Simulation summary

Task: estimate the r2SCAN result for weberite-type TaY$_3$O$_7$ (C222$_1$).
Answer: S$_{vib}$(50 K) 15 J/(mol K), S$_{vib}$(100 K) 57 J/(mol K), S$_{vib}$(200 K) 151 J/(mol K), S$_{vib}$(298 K) 229 J/(mol K), S$_{vib}$(600 K) 396 J/(mol K) and S$_{vib}$(1000 K) 530 J/(mol K)